| Compound | Space group | Case | Functional | Remark | Result |
|---|---|---|---|---|---|
| Cs₄BaU₃S₁₂ | Im3̄m | - | r²SCAN+rVV10 | - | principal EFG component Vzz at the Cs site 3.82 ×10²¹ V/m²; quadrupole asymmetry parameter for cesium 0.00; Cs quadrupolar coupling magnitude 0.317 MHz; highest Cs NQR frequency 0.068 MHz; principal EFG component Vzz at the Ba site 0.00 ×10²¹ V/m² |
| Cr2Ti4O11 | P-1 | - | r²SCAN+U | - | separation of the two highest valence bands in the VBM spin channel 0.24 eV |
| amorphous Ge40Si8Se52 | - | - | r2SCAN | a learned potential made the glass | static relative permittivity 15.753 |
| MgSnS₃ | Pnma | - | PBEsol | - | calculated smallest valence-to-conduction band gap at the same k-point 0.644 eV |
| Sc₆SbSe₅ | C2/m | - | PBEsol | - | G 44 GPa; E-modulus 112 GPa |
| HfNi₂Zn | P6₃/mmc | - | r2SCAN | - | principal EFG component Vzz at the Hf site -13.0 ×10²¹ V/m²; quadrupole asymmetry parameter for hafnium 0.00; Hf quadrupolar coupling magnitude 1059 MHz; highest Hf NQR frequency 227 MHz; principal EFG component Vzz at the Ni site -4.37 ×10²¹ V/m²; quadrupole asymmetry parameter for nickel 0.00 |
| K₃Bi₂(PO₄)₃ | C2/c | - | r2SCAN | - | ΔEf -2.26 eV/atom |
| ScSbPo3 | R3m | temperature: 300 | Boltzmann equation in r²SCAN+rVV10 | - | average lattice thermal conductivity at 300 K from the Boltzmann transport equation with r2SCAN 2.21 W/mK; lattice thermal conductivity along the least conductive direction at 300 K (dispersion-corrected r2SCAN) 1.09 W/mK; κL anisotropy (max/min) at 300 K from the r²SCAN phonon BTE 2.55; mode-averaged phonon linewidth normalized by frequency at 300 K in r2SCAN with van der Waals corrections 1.8 %; coherence fraction κC/(κP + κC) at 300 K from r2SCAN BTE calculations 2.30 % |